Computed values

Crystal  Symmetry  Theory  Result
CaMgO₆Si₂  P1  r2SCAN  cell volume V 357.9 Å³; number of atoms in the cell 30
FeBr2  C2/m  r²SCAN+U+rVV10  cell volume (6 atoms) 153.0 Å³; volume per atom 25.50 Å³
BaF₈Xe  I-4  r2SCAN  unit cell volume 355.4 Å³; number of atoms in the cell 20
Nb5Pd  Cmmm  r2SCAN  unit-cell volume 209.0 Å³; number of atoms in the cell 12; volume per atom 17.42 Å³
AlN  Fm-3m  r2SCAN  volume of the conventional unit cell 65.84 Å³; number of atoms in the cell 8
AlCu₂Ti  P4/mmm  PBEsol  cell volume V 53.41 Å³; number of formula units Z 1; volume per atom 13.35 Å³
O₉V₃Zr  Cc  HSE06  cell volume V 891.8 Å³; number of formula units Z 4
C14H4S12  P-1  rVV10  unit cell volume (30 atoms) 454.8 Å³; volume per atom 15.16 Å³